{"formula": "krypton (Kr)", "sg": "Fm-3m, No. 225", "xc": "rVV10", "cell volume V (4 atoms) [Å³]": 169.0}
{"formula": "SrPb3O4", "sg": "I4mm, No. 107", "xc": "LDA", "remark": "doubtful: it relaxed to a cell whose proportions differ from the given one's by over 8%", "cell volume V (Z = 2) [Å³]": 287.2, "volume per atom [Å³]": 17.95}
{"formula": "CuMgZnAlS4", "sg": "I-4", "xc": "r2SCAN", "cell volume V [Å³]": 315.2, "number of formula units Z": 2}
{"formula": "LiCuO2", "sg": "P21/c, No. 14", "xc": "r²SCAN+U", "cell volume V [Å³]": 143.0, "number of atoms in the cell": 16}
{"formula": "Cs2Mg2Te3", "sg": "C2/m, No. 12", "xc": "HSEsol", "cell volume V [Å³]": 555.1, "number of atoms in the cell": 14, "volume per atom [Å³]": 39.65}
{"formula": "B2 RhAl", "sg": "Pm-3m", "xc": "PBEsol", "cell volume V (2 atoms) [Å³]": 26.52}
{"formula": "CO2", "sg": "Pa-3", "xc": "rVV10", "cell volume V [Å³]": 163.6, "number of atoms in the cell": 12}
{"formula": "SnGeS2", "sg": "R-3m, No. 166", "xc": "r2SCAN", "cell volume V (hexagonal axes) [Å³]": 527.1, "number of formula units Z": 6}